cubic SrRuO3 in Pm-3m / HISS / net magnetic moment: 2.0 μB per formula unit
SrCdAsF in P4/nmm, #129 / r2SCAN+rVV10 / net moment per formula unit: 0.00 μB
CrSeTe in P3m1, #156 / vdW-DF-cx / net magnetic moment: 2.40 μB per formula unit
BaSr2Fe2N4 in Immm / r2SCAN / total magnetic moment: 0.00 μB/formula unit
molybdenum disulfide in C2/m, #12 / r2SCAN+D4 / magnetic moment: 0.00 μB/formula unit
V2Pd5Au5 in P-1 / r2SCAN / net magnetic moment: 0.00 μB/formula unit
Ca3Pt7B2 in R-3m, #166 / r2SCAN / net magnetic moment: 0.00 μB/formula unit
Cr4MoN3 in P6_3/mmc, #194 / AM05+SOC / total magnetic moment: 0.00 μB per formula unit
Cs8Hf4AsF21 in Pm, #6 / r2SCAN / net magnetic moment: 0.00 μB per formula unit
Cs2MoBr2Cl4 in I4/mmm, #139 / r2SCAN+U+rVV10 / net moment: 0.00 μB/formula unit
LaIrSi in P213 / r2SCAN / total magnetic moment per formula unit: 0.00 μB
iron(II) oxide in I4/mmm, #139 / r2SCAN+U / net moment m per formula unit: 0.00 μ_B
K2NaNi3O6 in P2/m, #10 / r2SCAN+U / magnetic moment: 0.00 μB per formula unit
HfMn9O20 in C2/m, #12 / r2SCAN (remark: another spin order may be lower) / magnetic moment: 27.0 μB/formula unit
V8Ru3Pd in P4/mmm / PBEsol / total magnetic moment per formula unit: 0.57 μB
YSc4N5 in P-1, #2 / r2SCAN / magnetic moment per formula unit: 0.00 μB
Mn2Co4Sn2C in I4/mmm / r2SCAN / total spin moment: 0.00 μB/formula unit
NiGeP in P2_1/c, #14 / r2SCAN / total spin moment: 0.00 μB/formula unit
La2FeGaO6 in R-3, #148 / PBE (remark: other calculations of this phase find no net moment) / magnetic moment: 5.0 μB/formula unit
YCu2As2 in I4/mmm, #139 / r2SCAN / magnetic moment: 0.00 μB per formula unit
KTcO(AsO4) in C2/c, #15 / HSE06 / net magnetic moment: 0.00 μB/formula unit
iron platinum in Pm-3m, #221 / PBE (remark: not the ground state) / net moment per formula unit: 3.45 μB
RbCeTe2 in R-3m, #166 / r2SCAN (remark: other calculations of this phase find no net moment) / total magnetic moment per formula unit: 1.0 μB
PbHf2GeO8 in I-42m, #121 / r2SCAN / magnetic moment: 0.00 μB/formula unit